At the DFT-HSE06 level, Sc4NiPd2Zn in R-3m (remark: without LO-TO splitting) shows an ω_max(Γ) of 248 cm⁻¹.

According to DFT-r2SCAN, LaY5Mg6 in Cmmm has an unscreened plasma frequency of 2.72 eV, an rms band velocity at the Fermi level of 2.69 ×10⁵ m/s, a ρ0λ product of 19.3 ×10⁻¹⁶ Ω m², a smallest principal plasma frequency of 2.43 eV, a ħω_p (max) of 2.94 eV and a product of bulk resistivity and mean free path (ρ0λ) along the optimal axis of 17.1 ×10⁻¹⁶ Ω m².

At the DFT-PBEsol level, Sc3AlN4 in P2/m shows an E_form of -1.83 eV per atom.

At the DFT-r2SCAN level, half-Heusler ErPtSb shows an electronic part of the relative permittivity (εel) of 18.4, a lattice contribution to the permittivity ε_latt of 1.49, a refractive index (RI) of 4.28, a birefringence of 0.000, a below-gap reflectance of 0.386 and an electronic polarisability of 14.2 Å³ per formula unit.

According to TPSS, Sr3MoO6 in C2/m (-2.25% uniaxial strain along [010], other dimensions held) has a calculated smallest direct gap of 2.652 eV.

According to DFT-r2SCAN, LaAu2Ga2 in I4/mmm has a real part of the dielectric function at 633 nm of -3.5 and an imaginary dielectric function ε2(633 nm) of 15.

According to MS-PBEl, La2InFeO6 in R-3 (remark: not the ground state) has a magnetization M of 0.30 μ_B/atom.

At the DFT-r2SCAN level, the (100) In4SbTe3 surface in I4/mmm shows a NH3 adsorption energy ΔE_ads in the molecular state from r2SCAN of -0.55 eV.

At the DFT-PBEsol level, BaAl2O4 in I41/a shows a wavenumber of the lowest-lying optical phonon at the Brillouin zone centre (negative if imaginary) of -102.7 cm⁻¹, a direction-averaged optical dielectric constant of 3.895, a direction-averaged n(0) of 1.974 and a linear birefringence (e-ray index minus o-ray index) of -0.028. Measurements on BaAl2O4 (P63) find a refractive index of 1.683 (at 589 nm).

At the DFT-r2SCAN level, Ta4NbSn2 in R-3m shows a mean Bader charge on tantalum atoms of 0.23 e, a mean Bader charge on niobium atoms of 0.45 e and a mean Bader charge on tin atoms of -0.69 e.

According to DFT-HSE06, the (011) surface of La2HfSe5 in Pnma (ending in La over Se, from the bulk band edges) has a surface ionization potential of 4.54 eV.

According to HSE06 + SOC, n-type carriers in Ca3GeO in Pnma has a Seebeck coefficient at 900 K and a carrier concentration of 1e+18 cm⁻³ of -298 μV K⁻¹, a Seebeck coefficient at 900 K and a carrier concentration of 1e+19 cm⁻³ of -333 μV K⁻¹ and a Seebeck coefficient at 900 K and a carrier concentration of 1e+20 cm⁻³ of -162 μV K⁻¹.